At the r2SCAN+U level, monoclinic V2La5O12 (C2) shows a theoretical bandgap of 1.47 eV. According to HSE, triclinic Be2Ge2PSbAs2 (P1) has a theoretical bandgap of 0.44 eV. According to HSE, CdZn3Au2Ga2S8 (P1) has a theoretical bandgap of 2.61 eV. At the HSE level, tetragonal Ni15CoFe4 (P4/mmm) ([110] axis strained uniaxially by -1%) shows a theoretical bandgap of 0.00 eV. According to HSE, tetragonal AlMg2CuS4 (I-42m) has a theoretical bandgap of 3.48 eV. According to r²SCAN, rhombohedral ReSrF6 (R-3) has a theoretical bandgap of 2.76 eV. In experiments on NiAl (Pm-3m), the band gap is 0 eV (CsCl structure, metallic, no gap). At the r²SCAN level, B2 NiAl (Pm-3m) shows a theoretical bandgap of 0.00 eV. According to DD-r2SCANH+SOC, triclinic Ga2MgS3Te (P1) has a theoretical bandgap of 3.64 eV. At the HSE level, YbYGe2O7 (C2) shows a theoretical bandgap of 5.11 eV. At the LC-ωPBE level, Pb6Cd4Se4TeS5 (Pm) (-3% uniaxial strain along [100]) shows a theoretical bandgap of 4.64 eV. According to AK13, trigonal TlBaO6I (P312) has a theoretical bandgap of 2.68 eV. According to HSE, orthorhombic TaV2TiC4 (Pmm2) has a theoretical bandgap of 0.00 eV.